When rhombohedral Ba2Ni [R-3m, No. 166] is calculated with r²SCAN+rVV10, the unit cell volume (hexagonal axes) is 372.7 Å³ and the number of atoms in the cell is 9.